## Pm-3m NdCd(100) on P63mc GaN(11-20)
r2SCAN+rVV10 results
remark: this method failed a lab check: work of separation
work of separation: 3.14 J/m²

## Im$\bar{3}$m tantalum(110)/Cmcm Pd$_3$S(001)
r2SCAN+rVV10 results
work of separation: 4.21 J/m²
shortest distance across: 2.56 Å
contact potential: 0.670 eV

## P$\bar{3}$m1 lanthanum oxide (0001)/Fm$\bar{3}$m thorium dioxide (111)
r2SCAN+rVV10 results
work of separation: 2.17 J/m²
shortest distance across: 2.38 Å
interface dipole: -0.812 eV

## Y(0001) on Ti-ended Ti3AlC2(0001) (312 MAX structure)
r2SCAN+rVV10 results
work of separation: 3.14 J/m²
work of adhesion (at most twice the metal's surface energy): 2.42 J/m²
contact angle: 0 degrees
spacing: 2.92 Å

## C2/m magnesium metavanadate (10$\bar{1}$)/P4$_2$/nmc zirconia(001)
r2SCAN+rVV10 results
work of separation: 1.20 J/m²
shortest distance across: 1.97 Å
interface dipole: -0.16 eV

## P6/mmm hafnium diboride (10$\bar{1}$1)/Fm$\bar{3}$m gold(100), lattice match 2
r2SCAN+rVV10 results
work of separation: 3.09 J/m²
shortest distance across: 2.15 Å
contact potential: -0.780 eV

## P6$_3$/mmc copper aluminum oxide (10$\bar{1}$0)/I4$_1$/amd scandium vanadate (101)
r2SCAN+rVV10 results
work of separation: 0.912 J/m²
shortest distance across: 2.03 Å
interface dipole: 1.44 eV

## Ag(001) on Hf-ended SrHfO3(010) (orthorhombic perovskite structure)
r2SCAN+rVV10 results
remark: this method failed a lab check: a work of adhesion's change between two substrates
work of separation: 1.00 J/m²
work of adhesion (at most twice the metal's surface energy): 1.00 J/m²
contact angle: 103 degrees

## P4$_2$/mnm molybdenum dioxide (101)/I4/mcm ditungsten boride (101)
r2SCAN+rVV10 results
work of separation: 3.87 J/m²
shortest distance across: 1.93 Å

## Fm$\bar{3}$m calcium fluoride (110)/Pm$\bar{3}$m strontium titanate (110)
r2SCAN+rVV10 results
work of separation: 0.946 J/m²
shortest distance across: 2.24 Å
interface dipole: -1.41 eV

## P63mc CdS(11-20) on Fm-3m TbN(100)
r2SCAN+rVV10 results
work of separation: 0.78 J/m²
shortest distance across: 2.40 Å
interface dipole: 1.84 eV

## Pnma antimony trisulfide (100)/P6$_3$mc gallium nitride (11$\bar{2}$0)
r2SCAN+rVV10 results
work of separation: 0.995 J/m²
shortest distance across: 2.15 Å
interface dipole: 0.258 eV

## Fm-3m Th(100) on I4/mcm Mo5Si3(100)
r2SCAN+rVV10 results
work of separation: 3.50 J/m²
shortest distance across: 2.76 Å
contact potential: -0.65 eV

## Pm$\bar{3}$m NbIr$_3$(110)/Pm$\bar{3}$m lanthanum aluminate (110)
r2SCAN+rVV10 results
remark: this method failed a lab check: work of separation
work of separation: 2.46 J/m²

## Im$\bar{3}$m sodium(111)/P$\bar{3}$m1 Sb$_2$Te(0001)
r2SCAN+rVV10 results
work of separation: 1.02 J/m²
shortest distance across: 2.93 Å
contact potential: -1.78 eV

## F$\bar{4}$3m aluminum phosphide (100)/Fm$\bar{3}$m calcium oxide (100)
r2SCAN+rVV10 results
work of separation: 1.47 J/m²
shortest distance across: 1.82 Å
interface dipole: 2.81 eV